formula  case  functional  volume change on inserting one Ag atom [Å3]  ΔM_tot of the cell on adding one Ag atom [Bohr magnetons]
perovskite GdGaO3  Ag in an interstitial position (Ag(i))  r²SCAN  32.0  1